We ran r2SCAN on Er5Ga3 (space group P63/mcm) and found that its density is 8.63 g/cm³, its energy above competing phases is 31 meV/atom and its states at Fermi level is 0.92 per eV per atom.
We ran r2SCAN on PbBeO3 (space group R-3c) and found that its density is 7.75 g/cm³, its energy above competing phases is 97 meV/atom and its cohesive energy is 4.70 eV/atom.